{"compound": "Mo4GaS8", "space_group": "F-43m", "method": "vdW-DF2", "theoretical least direct gap [eV]": 0.31}
{"compound": "InCdRbBr6", "space_group": "P312", "method": "HSE06 hybrid DFT", "theoretical least direct gap [eV]": 3.91, "theoretical band gap with spin-orbit coupling [eV]": 3.74, "theoretical least direct gap with spin-orbit coupling [eV]": 3.76}
{"compound": "Au3Y3Sb4", "space_group": "I-43d", "method": "GW (G0W0@r²SCAN)", "theoretical least direct gap [eV]": 1.11, "quasiparticle weight at valence top": 0.78, "quasiparticle weight at conduction bottom": 0.78, "theoretical band gap with spin-orbit coupling [eV]": 0.90, "theoretical least direct gap with spin-orbit coupling [eV]": 1.00}
{"compound": "KAgN2O6", "space_group": "C2/c", "method": "HSE06 hybrid DFT", "theoretical least direct gap [eV]": 4.01, "theoretical band gap with spin-orbit coupling [eV]": 3.90}
{"compound": "HfGeO4", "space_group": "I41/amd", "method": "HSE06 hybrid DFT", "theoretical least direct gap [eV]": 6.30, "theoretical band gap with spin-orbit coupling [eV]": 6.30}
{"compound": "Mg2Na14S9", "space_group": "P-3", "method": "HSE06 hybrid DFT", "theoretical least direct gap [eV]": 3.61, "theoretical band gap with spin-orbit coupling [eV]": 3.57}
{"compound": "GaLiSi2O6 clinopyroxene", "space_group": "C2/c", "method": "HSE06 hybrid DFT", "theoretical least direct gap [eV]": 6.67}
{"compound": "Be3SrO4", "space_group": "P-62c", "method": "r²SCANh", "theoretical least direct gap [eV]": 5.48, "theoretical band gap with spin-orbit coupling [eV]": 5.47, "density [g/cm³]": 3.67, "energy above competing phases [meV/atom]": -10}
{"compound": "V3CrS6", "space_group": "P-1", "method": "HSE06 hybrid DFT", "theoretical least direct gap [eV]": 1.13}
{"compound": "CaSnCl4", "space_group": "C2/m", "method": "HSE06 hybrid DFT", "theoretical least direct gap [eV]": 4.12, "density [g/cm³]": 2.46, "energy above competing phases [meV/atom]": 28}
{"compound": "SnTl2TeSe5", "space_group": "Cmc21", "method": "r²SCAN+rVV10", "theoretical least direct gap [eV]": 0.30, "theoretical band gap with spin-orbit coupling [eV]": 0.12}
{"compound": "Ac2CeK3S6", "space_group": "C2/m", "method": "HSE06 hybrid DFT", "theoretical least direct gap [eV]": 3.23}